DFT results

Compound, Symmetry, Case, Theory, Remark, Result
HgSb2, P-3m1, -, r2SCAN+rVV10, -, nearest neighbours (Sb–Sb) 2.94 Å; nearest neighbours (Hg–Sb) 3.12 Å
CsCeZnTe3, Cmcm, -, HSE06, -, calculated band gap 2.3 eV
YAlGaN3, Imm2, -, PBEsol, -, calculated smallest direct gap 1.520 eV
PrIr2Ge2, P4/nmm, -, r2SCAN, -, bulk modulus 167 GPa
SnZn2SeS2, C2/m, -, HSEsol+SOC, -, calculated smallest direct gap 0.793 eV
CuTaO3, C2/m, -, r2SCAN, -, density 6.69 g/cm³; energy above competing phases 47 meV/atom; cohesive energy 6.35 eV/atom
Cs2CrClBr5, I4mm, -, PBEsol+DMFT, -, largest lasting moment of a d shell in the paramagnet 3.130 μB; largest instantaneous moment of a d shell 3.366 μB
MnIF, P2_1/c, -, r2SCAN+U+rVV10, -, quadrupole coupling size (I) 113 MHz; highest NQR line (I) 30.9 MHz; field gradient Vzz (F) -5.33 ×10²¹ V/m²; field gradient's asymmetry (F) 0.16
MgPt2Ga, P63/mmc, "neutral Mg vacancy, 32-atom cell, from the pure elements", OFR2, doubtful: it includes the strain energy of another functional's geometry, defect formation energy 3.1 eV
CdAsP, I2_12_12_1, -, r2SCAN, -, volume 24 Å³ per atom
SrSc2F8, C2/m, Sr_i, r2SCAN with HSE06 band edges, further charges may be stable, zero phonon line (hole capture at charge +1) 6.97 eV; relaxation energy (hole capture at charge +1) 1.27 eV; emission peak if radiative (hole capture at charge +1) 5.70 eV; emission width at 300 K (hole capture at charge +1) 0.67 eV
RuRhPt2, R3m, -, r2SCAN, -, permittivity at 633 nm (ε1) -31; permittivity at 633 nm (ε2) 30
C11H9AgClN3S, P-1, -, HSE06, -, calculated least direct gap 3.90 eV; calculated band gap with spin-orbit coupling 3.86 eV
NbNi8, I4/mmm, -, MACE-MPA-0 (machine-learned potential), -, shear modulus (Hill average) 86.38 GPa; Young's modulus (Hill average) 227.9 GPa; elastic constant C11 354.4 GPa; elastic constant C12 102.3 GPa; elastic constant C13 174.3 GPa; elastic constant C33 281.4 GPa
GeTa2O6, Cc, V_Ge, r2SCAN with HSE06 band edges, -, transition level above valence band (-1/-2) 1.23 eV; transition level below conduction band (-1/-2) 2.07 eV
Mg5Y, P6/mmm, -, MEAM (force field), -, volume 26 Å³ per atom